[BEEF-vdW] Nb5GaSn2 [C2/c]: density of states within about 0.4 eV of the Fermi level = 0.642 states/eV per atom
[r2SCAN+SOC] Ti3Nb3Ge4 [C2], Sb substituting for Ge (site 2 of 3), 1 in 12: density of states within about 0.4 eV of the Fermi level = 0.420 states/eV per atom
[OFR2] PtSeTe [No. 156], Fe_Pt (site 2 of 4), doped with 25% iron: density of states within about 0.4 eV of the Fermi level = 0.514 states/eV per atom, spin polarisation near the Fermi level = -10.91 %, net spin moment of the cell = 3 μB, largest spin moment on one atom = 2.836 μB
[MS-B86bl] VTe2 [No. 164]: density of states within about 0.4 eV of the Fermi level = 0.656 states/eV per atom, spin polarisation near the Fermi level = 66.90 %, largest spin moment on one atom = 1.549 μB
[r2SCAN+rVV10] Zr2IrPtSi2 [No. 31], Pt_Si (q = 0) (next to 3 Ir, 1 Pt and 5 Zr), calculated in a cell of 24 atoms: density of states within about 0.4 eV of the Fermi level = 0.490 states/eV per atom
[r²SCAN] TaCo2 [No. 227]: density of states within about 0.4 eV of the Fermi level = 1.008 states/eV per atom, spin polarisation near the Fermi level = 4.51 %, largest spin moment on one atom = 1.460 μB
[r²SCAN] V8N [No. 136]: density of states within about 0.4 eV of the Fermi level = 0.988 states/eV per atom, shear modulus (Hill average) = 68.13 GPa, Young's modulus (Hill average) = 184.9 GPa, elastic constant C11 = 308.7 GPa, elastic constant C12 = 180.5 GPa, elastic constant C13 = 153.6 GPa
[r2SCAN+D3(BJ)-ATM] Ti2MoC2Si [No. 187]: density of states within about 0.4 eV of the Fermi level = 0.398 states/eV per atom
[PBEsol] Mn2Fe2CoNi3 [No. 69] (remark: doubtful: the cells may differ in a second way, such as a distortion that only some of them made, so their differences needn't come from the stated change): density of states within about 0.4 eV of the Fermi level = 1.198 states/eV per atom, largest spin moment on one atom = 2.544 μB
[LDA] Ca2SiTe4 [Imma], Imma order with 62% unlike pairs: density of states within about 0.4 eV of the Fermi level = 0.303 states/eV per atom
[rVV10] HfZr2S2Te3Se [No. 8], Cm-ordered, unlike-pair fraction 38%: density of states within about 0.4 eV of the Fermi level = 0.276 states/eV per atom, energy relative to the Cm order with 44% unlike pairs = -9.599 meV/atom
[LDA] Ta2Mo2S5Se3 [No. 156], Sb_Ta (next to 3 S and 3 Se), substitution level 1/6: density of states within about 0.4 eV of the Fermi level = 0.334 states/eV per atom
[PBEsol] WMo [Amm2], neutral Mo vacancy (site 1 of 3), 36-atom cell (remark: doubtful): density of states within about 0.4 eV of the Fermi level = 0.551 states/eV per atom
[r2SCAN+D3(BJ)] Hf4SSe3Te4 [No. 6], v_Hf (q = 0) (site 2 of 4), calculated in a cell of 24 atoms (remark: doubtful: the cell, or its vacuum, may be too small for this result): density of states within about 0.4 eV of the Fermi level = 0.316 states/eV per atom
[WC] RhPt3 [No. 123], with +2.4% equibiaxial strain applied parallel to (001): density of states within about 0.4 eV of the Fermi level = 1.599 states/eV per atom
[r²SCAN] φ-AgIn2, Na_In, substitution level 1/16: density of states within about 0.4 eV of the Fermi level = 0.371 states/eV per atom
[r²SCAN] W2IrRh3Al2 [No. 65]: density of states within about 0.4 eV of the Fermi level = 0.319 states/eV per atom, energy relative to the I4mm order = -0.046 meV/atom
[LDA] MgCdZr2Zn2 [Imma]: density of states within about 0.4 eV of the Fermi level = 0.561 states/eV per atom
[HSE06] Sc4AgAl3 [No. 47]: density of states within about 0.4 eV of the Fermi level = 0.468 states/eV per atom
[PBEsol] β-Ti3Au, Si_Au, substitution level 1/8: density of states within about 0.4 eV of the Fermi level = 1.047 states/eV per atom
[PBEsol] MnFeAl2 [No. 63], Al_Fe (q = 0), calculated in a cell of 32 atoms: density of states within about 0.4 eV of the Fermi level = 0.948 states/eV per atom, spin polarisation near the Fermi level = -66.49 %, net spin moment of the cell = 18.72 μB, largest spin moment on one atom = 2.163 μB
[r²SCAN] Y2MnPt3Al4 [No. 21]: density of states within about 0.4 eV of the Fermi level = 0.582 states/eV per atom, spin polarisation near the Fermi level = -2.28 %, largest spin moment on one atom = 3.758 μB
[r2SCAN+rVV10] NbRhAs2 [No. 62], Au_Rh, substitution level 1/8: density of states within about 0.4 eV of the Fermi level = 0.371 states/eV per atom
[r²SCAN] HfZr2Co9 [No. 166], (0001) biaxial strain, ε = -1%: density of states within about 0.4 eV of the Fermi level = 1.359 states/eV per atom, energy relative to the unstrained cell = 3.415 meV/atom, mean in-plane stress, positive in tension = -4.599 GPa